{"compound": "K4Pa3NpN8", "space_group": "R-3m", "system": "237Np Mössbauer spectrum", "method": "DFT (r2SCAN)", "Np IS vs. NpAl2 [mm/s]": -26}
{"compound": "K3NpZr2Te6", "space_group": "P-1", "system": "237Np Mössbauer spectrum", "method": "r²SCAN+rVV10", "Np IS vs. NpAl2 [mm/s]": 22}
{"compound": "K3NpO4(O2)", "space_group": "#14", "system": "Np-237 Mossbauer data", "method": "DFT (r2SCAN)", "Np IS vs. NpAl2 [mm/s]": -76, "Np quadrupole coupling constant [mm/s]": 129.02, "principal EFG component V_zz at the Np site [×10²¹ V/m²]": 65.9, "EFG asymmetry parameter η at the Np site": 0.86}
{"compound": "Na4U3NpN8", "space_group": "#166", "system": "Np-237 Mossbauer data", "method": "DFT (r2SCAN)", "Np IS vs. NpAl2 [mm/s]": -9}
{"compound": "Na3NpO4(O2)", "space_group": "P21/c", "system": "237Np Mössbauer spectrum", "method": "DFT (r2SCAN)", "Np IS vs. NpAl2 [mm/s]": -78, "Np quadrupole coupling constant [mm/s]": 129.37, "principal EFG component V_zz at the Np site [×10²¹ V/m²]": 66.1, "EFG asymmetry parameter η at the Np site": 0.98}
{"compound": "Na5NpO4", "space_group": "#12", "system": "Np-237 Mossbauer data", "method": "DFT (r2SCAN)", "Np IS vs. NpAl2 [mm/s]": -8}